Within r2SCAN+rVV10, Rb3GdI4Br2 (C2) is found to have an effective density of valence states at 300 K of 3.2e+20 per cm³, a distance to the next valence band of its spin of 0.05 eV and a distance to the valence top of the other spin of 0.03 eV.
Bi2MoTi4 (I4/mcm) was studied in r²SCAN, where its states at the Fermi level equals 0.64 per eV per atom.
Within HSE06, Fe7Si2O12 (C2/c) is found to have a formation energy of -1.97 eV/atom.
Within r²SCAN, Cr2FeSeS3 (Cm) is found to have a field gradient Vzz (Fe) of -1.96 ×10²¹ V/m², a field gradient's asymmetry (Fe) of 0.93, a field gradient Vzz (Se) of -3.42 ×10²¹ V/m² and a field gradient's asymmetry (Se) of 0.65.